When the (001) monoclinic MnSn5Se6 surface [C2/m] (top layer a half-occupied layer of Sn, then Se, from the bulk band edges) is calculated with HSE06, the VBM depth below vacuum is 4.1 eV. When interstitial Al in Bi3O2S3 [I4/mmm] is calculated with the study of a defect (r2SCAN+rVV10, against HSE06's band edges), the formation energy of the defect with the Fermi level at mid-gap, under growth conditions that favour it is 2.28 eV and the interstitial E_f at E_F = E_g/2 (elemental chemical potential) is -3.02 eV. When triclinic Cs3InP2 [P-1] is calculated with r2SCAN+rVV10, the E_above_hull is 0.0 meV atom⁻¹, the cohesion energy is 2.56 eV/atom and the density is 4.25 g/cc. We ran r²SCAN on hexagonal Hf3RhAu2Al3 [P-62m] and found that its mean interband ε″ (800–2500 nm) is 31. When triclinic C8H6F4 [P-1] is calculated with HSE06+D3(BJ) (remark: doubtful), the hole conductivity effective mass (directional harmonic mean) is 5.080 m_0. When C5H9BCl3CuNO3 [Cc] is calculated with r2SCAN+rVV10, the energy offset ΔE to the next same-spin valence band is 0.00 eV. We ran r2SCAN+rVV10 with HSE06 band edges on a native Ge interstitial (Ge_{i}) in rhombohedral ordered Sn0.125Ge0.875Te [R3m] and found that its relaxation energy for electron capture in charge state -1 is 0.11 eV, its mean phonon energy of the q → q − 1 electron-capture transition with q = -1 is 13 meV and its lower bound to the Huang-Rhys S factor for electron capture at a centre in charge state -1 is 8.4. We ran r²SCAN on rhombohedral CuMnSeS [R3m] and found that its mean net atomic charge of Cu from Bader analysis is 0.53 e, its mean net atomic charge of Mn from Bader analysis is 1.20 e, its mean net atomic charge of Se from Bader analysis is -0.66 e and its mean net atomic charge of S from Bader analysis is -1.08 e. When orthorhombic ScIn3F6 [Fmmm] is calculated with r²SCAN, the E_above_hull is 133 meV atom⁻¹, the cohesion energy is 4.34 eV/atom and the density is 4.40 g/cc. When the (01-12) surface of PrAgAl2 [R-3m] is calculated with r²SCAN, the electron work function is 3.4 eV. When monoclinic PdSe2 [P21/c] (at a temperature of 600 K) is calculated with r2SCAN+rVV10, the median free path of the heat carriers is 24 nm, the median heat-carrier speed is 2.3 km/s and the τ_median of heat-conducting phonons is 9.9 ps. We ran r2SCAN shifted to the HSE06 gap on monoclinic Rb2SnW3O12 [C2] and found that its refractive index along the b axis at 589 nm is 2.00, its principal index of refraction at λ = 589 nm with vibration direction 52° from c is 2.05 and its principal refractive index at 589 nm (18° from a) is 2.07.